Crystal	Space group	Case	Theory	Longest distance from Ga to its first shell of neighbours [Å]	Strain normal to the (100) plane [%]
orthorhombic In3Ga5Sb5As3	Pmm2, #25	biaxially strained by +1% in the (100) plane	r2SCAN	2.673	-0.564